{"compound": "Ge3Pb5", "space_group": "#42", "method": "r²SCAN", "unit cell volume [Å³]": 1093, "number of formula units Z": 4}
{"compound": "InO6Si2V", "space_group": "#15", "method": "PBE+U", "unit cell volume (Z = 4) [Å³]": 492.8}